cubic Mn4CrNb in F-43m, No. 216 was studied in r²SCAN, where its Cr quadrupolar coupling constant CQ (absolute value) equals 0.620 MHz, its highest-frequency Cr NQR line equals 0.310 MHz, its EFG tensor eigenvalue Vzz for Mn equals -2.37 ×10²¹ V/m², its ηQ(Mn) equals 0.85, its Mn quadrupolar coupling constant CQ (absolute value) equals 18.9 MHz and its highest-frequency Mn NQR line equals 5.13 MHz.
orthorhombic BaLiSbS3 in Pbam, No. 55 was studied in r2SCAN+rVV10, where its energy above the convex hull equals 0.0 meV atom⁻¹, its cohesive energy of the solid equals 4.05 eV/atom, its mass per unit volume equals 3.85 g cm⁻³ and its E_form (SOC) equals -1.405 eV/atom.
Within r²SCAN, triclinic OsSr2TlO6 in P1, No. 1 is found to have an energy above the convex hull of 66 meV atom⁻¹, a cohesive energy of the solid of 5.00 eV/atom, a mass per unit volume of 7.22 g cm⁻³ and an E_form (SOC) of -1.900 eV/atom.
Within r²SCAN, tetragonal Cu2PSe4 in I-42m, No. 121 (remark: metallic, and in good metals electrons carry most of the heat) is found to have an electronic heat conductivity λe at room temperature by the Wiedemann–Franz–Lorenz law of 6.6 W m-1 K-1, a Pugh's ratio B/G of 2.96, a speed of sound (longitudinal) of 3.46 km s⁻¹, a S-wave velocity VS of 1.67 km s⁻¹, a mean sound velocity vm of 1.87 km s⁻¹, a θD of 198 K and a minimum phonon thermal conductivity of 0.47 W m-1 K-1.